FeNi3B2 in Fmm2, No. 42 by SevenNet-l3i5 (machine-learned potential) -> cell volume 209.8 Å³, number of atoms in the cell 24, volume per atom 8.741 Å³
MgCdZnSe3 in R3m, No. 160 by PET-OMAD-S (machine-learned potential) -> cell volume (hexagonal axes) 459.4 Å³, number of formula units Z 3, volume per atom 25.52 Å³
La2RhSe in R-3m, No. 166 by r2SCAN meta-GGA -> cell volume (hexagonal axes, Z = 3) 333.4 Å³
Hf5In3B in P6_3/mcm, No. 193 by r2SCAN meta-GGA -> cell volume (18 atoms) 359.3 Å³
Ni2CuGa3 in P-3m1 by DFT-LDA -> cell volume (Z = 1) 70.98 Å³, volume per atom 11.83 Å³
AgCuZrS3 in Pnma by r2SCAN meta-GGA -> cell volume (Z = 4) 484.1 Å³, volume per atom 20.17 Å³
PdCuMg2 in P4/mmm by rMS-RPBEl -> cell volume (Z = 1) 63.44 Å³, volume per atom 15.86 Å³
LaTiN2 in R-3m, No. 166 by r²SCAN+SOC -> cell volume (hexagonal axes) 155.6 Å³, number of formula units Z 3
NbNS in P21/c by DFT-LDA -> cell volume 159.9 Å³, number of atoms in the cell 12
VCuAl in P4/nmm, No. 129 by r2SCAN meta-GGA -> cell volume (Z = 2) 79.32 Å³, volume per atom 13.22 Å³
Cd2SSe in P-4m2 by r²SCAN+D3(BJ) -> cell volume 212.4 Å³, number of atoms in the cell 8
C14H13N2O6V in P-1, No. 2 by r²SCAN+rVV10 -> cell volume 681.1 Å³, number of formula units Z 2
CaSc2O4 (calcium scandium oxide) in Cmcm, No. 63 by r2SCAN meta-GGA -> cell volume 331.0 Å³, number of formula units Z 4
α-ThSi2-type lanthanum digermanide by PET-MAD-S 1.6 (machine-learned potential) -> cell volume 282.8 Å³, number of formula units Z 4, volume per atom 23.56 Å³
Au9Ag2PdIn3 in P3m1, No. 156 by DFT (PBE) -> cell volume 315.4 Å³, number of formula units Z 1
AgAuO3 in Cc, No. 9 by r²SCAN+rVV10 -> cell volume 252.6 Å³, number of formula units Z 4, volume per atom 12.63 Å³
post-perovskite diiron trioxide by r²SCAN+U -> cell volume (Z = 4) 191.2 Å³
Zr2RuO6 in Pca2_1, No. 29 by r2SCAN meta-GGA -> cell volume 805.7 Å³, number of atoms in the cell 72, volume per atom 11.19 Å³
RuCoNiSi6 in P3m1, No. 156 by DFT-LDA -> cell volume 118.0 Å³, number of atoms in the cell 9
Sc2Cu2P3 in R-3m, No. 166 by r2SCAN meta-GGA -> cell volume (hexagonal axes) 343.8 Å³, number of formula units Z 3, volume per atom 16.37 Å³
Li4CaEuPb2 in P4/mmm, No. 123 by r2SCAN meta-GGA -> cell volume 176.3 Å³, number of atoms in the cell 8
InGaS2 in R3m, No. 160 by DFT-LDA -> cell volume (hexagonal axes) 544.4 Å³, number of formula units Z 6
YIr2AlB in Cmcm, No. 63 by r2SCAN meta-GGA -> cell volume 324.2 Å³, number of formula units Z 4
Si2GeN4 in P2_1/m, No. 11 by PET-MAD-S 1.6+D3(BJ) (machine-learned potential) -> cell volume (Z = 2) 152.7 Å³
Ce2YLuO6 in P3m1, No. 156 by DFT (PBEsol) -> cell volume 138.3 Å³, number of atoms in the cell 10, volume per atom 13.83 Å³
Ti2ZrNi4Sb4 in I-42m, No. 121 by DFT (PBEsol) -> cell volume (22 atoms) 407.9 Å³
Hf2SSe3 in Fmm2, No. 42 by rVV10 -> cell volume 497.5 Å³, number of atoms in the cell 24
K2PdBr3F3 in R3m, No. 160 by r²SCAN+rVV10 -> cell volume (hexagonal axes, Z = 3) 654.8 Å³, volume per atom 24.25 Å³
Fe2AgMg3 in P4/mmm, No. 123 by optPBE-vdW -> cell volume (6 atoms) 97.57 Å³
Cs3FeO5 in I4/mcm, No. 140 by r²SCAN+U -> cell volume 779.8 Å³, number of atoms in the cell 36
VSi in P213 by DFT (PBEsol) -> cell volume (Z = 4) 103.5 Å³
diamond cubic Si in Fd-3m by DFT (PBEsol) -> cell volume 161.0 Å³, number of atoms in the cell 8